Computed values

1. Ra₂SrN₂ (radium strontium nitride) (P3̄m1, No. 164): r2SCAN+rVV10 absorption of a small sphere in water (400 to 700 nm) 14 μm²/μm³, absorption of a small sphere in water (700 to 1350 nm) 4.5 μm²/μm³
2. Rb3NaBe2F8 (P-3m1): DFT-r2SCAN mean Bader charge (Rb) 0.91 e, mean Bader charge (Na) 0.91 e, mean Bader charge (Be) 1.78 e, mean Bader charge (F) -0.90 e
3. Hf-Mn-Zn compound HfMnZn₄ (F4̄3m, No. 216): r2SCAN + SOC magnetic anisotropy constant 0.17 MJ/m³, magnetic anisotropy energy 0.093 meV per magnetic atom
4. Al₄B₃P₃As₄ (R3m, No. 160), +1.5% uniaxial strain along [0001], other dimensions held: MACE-MPA-0 (machine-learned potential) energy relative to the unstrained cell 2.037 meV/atom, uniaxial stress, positive in tension 2.312 GPa
5. V-Mo-Mn compound VMoMn₄ (C2, No. 5): DFT-r2SCAN resistivity times mean free path along worst axis 42.3 ×10⁻¹⁶ Ω m²
6. Sr3Ag3Sn8 (C2/m): DFT-r2SCAN electrons per atom (filled shells, Ag 4d) 9.8, band centre from the Fermi level (filled shells, Ag 4d) -5.19 eV, electrons per atom (filled shells, Sn 5s) 1.6, band centre from the Fermi level (filled shells, Sn 5s) -7.23 eV, electrons per atom (filled shells, Sn 5p) 2.9, band centre from the Fermi level (filled shells, Sn 5p) -2.93 eV
7. NiCrO₄·H₂O (C2/c, No. 15): r2SCAN+U shifted to the HSE06 gap onset of direct absorption at 1 per μm 3.40 eV, calculated onset above band gap 0.09 eV, onset of direct absorption at 10 per μm 3.64 eV, direct absorption at 589 nm 0.00 per μm, efficiency of an ideal solar cell 0.5 μm thick by direct absorption 1.7 %
8. indium gallium zinc oxide (R3m, No. 160), Pt(In) defect, in the growth that favours it most: r2SCAN with HSE06 band edges (remark: further charges may be stable) formation energy with Fermi level at valence band top (charge +1) -1.64 eV, formation energy with Fermi level at valence band top (charge 0) 1.00 eV, formation energy with Fermi level at valence band top (charge -1) 4.97 eV